r2SCAN meta-GGA gives AgAlLa in C2/m a reflectance (450 nm) of 52 %, a reflectance (550 nm) of 57 %, a reflectance (633 nm) of 56 % and a reflectance (650 nm) of 56 %.
r2SCAN meta-GGA predicts that Al₃IrPd₂Sc₃ in P-62m has a reflectance (450 nm) of 41 %, a reflectance (550 nm) of 53 %, a reflectance (633 nm) of 56 % and a reflectance (650 nm) of 54 %.